Computed values

Compound  Space group  Theory  Volume of the conventional unit cell [Å³]  Number of atoms in the cell
layered hexagonal AlN  P63/mmc  GGA-PBE  39.68  4